At the DFT-r2SCAN level, La2Au3ZnSi4 in P-4m2 shows a Drude plasma frequency of 3.74 eV, an rms Fermi velocity ⟨v_F²⟩^(1/2) of 7.31 ×10⁵ m/s, an interconnect figure of merit ρλ of 27.1 ×10⁻¹⁶ Ω m², a smallest principal plasma frequency of 2.73 eV, a maximum plasma frequency of 4.15 eV and a product of bulk resistivity and mean free path (ρ_0λ) along the optimal axis of 22.2 ×10⁻¹⁶ Ω m².
According to DFT-r2SCAN, Sr3Ni4Al2 in C2/m has a Drude plasma frequency of 3.52 eV, an rms Fermi velocity ⟨v_F²⟩^(1/2) of 4.12 ×10⁵ m/s, an interconnect figure of merit ρλ of 17.8 ×10⁻¹⁶ Ω m², a smallest principal plasma frequency of 1.84 eV, a maximum plasma frequency of 4.87 eV and a product of bulk resistivity and mean free path (ρ_0λ) along the optimal axis of 10.8 ×10⁻¹⁶ Ω m².
According to DFT-r2SCAN, Ti12In3Al in P4/mmm has a Drude plasma frequency of 2.64 eV, an rms Fermi velocity ⟨v_F²⟩^(1/2) of 2.59 ×10⁵ m/s, an interconnect figure of merit ρλ of 20.0 ×10⁻¹⁶ Ω m², a smallest principal plasma frequency of 2.17 eV, a maximum plasma frequency of 2.85 eV and a product of bulk resistivity and mean free path (ρ_0λ) along the optimal axis of 17.2 ×10⁻¹⁶ Ω m².
According to DFT-r2SCAN, Hf3CoRu2 in P4/mmm has a Drude plasma frequency of 4.22 eV, an rms Fermi velocity ⟨v_F²⟩^(1/2) of 5.42 ×10⁵ m/s, an interconnect figure of merit ρλ of 16.3 ×10⁻¹⁶ Ω m², a smallest principal plasma frequency of 4.14 eV, a maximum plasma frequency of 4.37 eV and a product of bulk resistivity and mean free path (ρ_0λ) along the optimal axis of 13.9 ×10⁻¹⁶ Ω m².
At the DFT-r2SCAN level, Ru2TiGa in P4/mmm shows a Drude plasma frequency of 4.94 eV, an rms Fermi velocity ⟨v_F²⟩^(1/2) of 4.63 ×10⁵ m/s, an interconnect figure of merit ρλ of 10.3 ×10⁻¹⁶ Ω m², a smallest principal plasma frequency of 4.38 eV, a maximum plasma frequency of 5.89 eV and a product of bulk resistivity and mean free path (ρ_0λ) along the optimal axis of 7.88 ×10⁻¹⁶ Ω m².
According to DFT-r2SCAN, TmRu2Si2 in I4/mmm has a Drude plasma frequency of 4.74 eV, an rms Fermi velocity ⟨v_F²⟩^(1/2) of 5.81 ×10⁵ m/s, an interconnect figure of merit ρλ of 13.2 ×10⁻¹⁶ Ω m², a smallest principal plasma frequency of 4.32 eV, a maximum plasma frequency of 5.48 eV and a product of bulk resistivity and mean free path (ρ_0λ) along the optimal axis of 9.91 ×10⁻¹⁶ Ω m².
According to DFT-r2SCAN, Zr2RhPt in Amm2 has a Drude plasma frequency of 4.28 eV, an rms Fermi velocity ⟨v_F²⟩^(1/2) of 4.22 ×10⁵ m/s, an interconnect figure of merit ρλ of 12.2 ×10⁻¹⁶ Ω m², a smallest principal plasma frequency of 3.76 eV, a maximum plasma frequency of 4.55 eV and a product of bulk resistivity and mean free path (ρ_0λ) along the optimal axis of 10.9 ×10⁻¹⁶ Ω m².
At the r2SCAN+U level, Cu2MnTi3(PO4)6 in P1 shows a Drude plasma frequency of 0.27 eV, an rms Fermi velocity ⟨v_F²⟩^(1/2) of 0.28 ×10⁵ m/s, a smallest principal plasma frequency of 0.06 eV and a maximum plasma frequency of 0.38 eV.